Computed values

| crystal | space group | functional | remark | result |
|---|---|---|---|---|
| Ge2SSeTe2 | P3m1 | BEEF-vdW | - | cell volume (6 atoms) 161.4 Å³ |
| GaMoPt | Cmmm | r2SCAN+SOC | - | cell volume (12 atoms) 182.7 Å³; volume per atom 15.23 Å³ |
| SnSi4C5 | R3m | PET-OMAD-S+D3(BJ) (machine-learned potential) | - | cell volume (hexagonal axes) 335.9 Å³; number of formula units Z 3; volume per atom 11.20 Å³ |
| TiRuSi | P-62m | r2SCAN meta-GGA | - | cell volume 127.5 Å³; number of formula units Z 3; volume per atom 14.17 Å³ |
| CaF6Te | Fm-3m | r2SCAN0 | - | cell volume 640.6 Å³; number of atoms in the cell 32 |
| CoAg4 | P-1 | DFT (PBEsol) | - | cell volume (Z = 1) 77.57 Å³ |
| MgO5TiZr | Cmc21 | rigid-ion Morse (force field) | - | cell volume 407.0 Å³; number of formula units Z 4; volume per atom 12.72 Å³ |
| K2MnPdF6 | I4/mmm | r2SCAN+U | - | cell volume 602.0 Å³; number of atoms in the cell 40 |
| Ag3Pb3AuSb | Pmm2 | PET-OMat-S (machine-learned potential) | - | cell volume (8 atoms) 201.4 Å³ |
| LiMo3Se6 | P-3m1 | GFN1-xTB (tight binding) | doubtful: it relaxed to a cell whose proportions differ from the given one's by over 8% | cell volume 186.0 Å³; number of atoms in the cell 10; volume per atom 18.60 Å³ |
| Co2FePd | P4/mmm | DFT (PBEsol) | - | cell volume (4 atoms) 47.59 Å³ |
| Au2SiSe3 | Cmc21 | PET-OMAD-S (machine-learned potential) | - | cell volume 593.8 Å³; number of formula units Z 4; volume per atom 24.74 Å³ |
| Br6CsIn3Tl2 | C2/m | r2SCAN+rVV10 | - | cell volume (24 atoms) 783.4 Å³ |
| C3V2W | P-62c | DFT (PBEsol) | - | cell volume (Z = 2) 113.8 Å³ |
| BiNbO4 | P2/c | optPBE-vdW | - | cell volume 163.7 Å³; number of formula units Z 2 |
| Ga2O4Sr | C2 | r2SCAN meta-GGA | - | cell volume 407.7 Å³; number of formula units Z 4 |
| CuS2Y | P2/m | PET-OMAD-S (machine-learned potential) | - | cell volume 157.3 Å³; number of atoms in the cell 8 |
| SnGeSi4C4 | Cm | r2SCAN meta-GGA | - | cell volume 261.1 Å³; number of atoms in the cell 20 |
| AuCo4In3 | P-6m2 | DFT (PBEsol) | - | cell volume 130.1 Å³; number of atoms in the cell 8 |
| Co2O5Sr2 | Cc | r2SCAN+U | - | cell volume (36 atoms) 479.5 Å³ |
| TiTaNbAl5 | P4/mmm | optB86b-vdW | - | cell volume 129.6 Å³; number of atoms in the cell 8 |
| GeSb2Se4 | I-4m2 | DFT (PBEsol) | - | cell volume (14 atoms) 354.1 Å³ |
| Fe2N3NaSr2 | Cc | PET-OMat-S (machine-learned potential) | - | cell volume 520.0 Å³; number of atoms in the cell 32 |
| CsO6VW | P1 | r2SCAN meta-GGA | - | cell volume (36 atoms) 527.8 Å³ |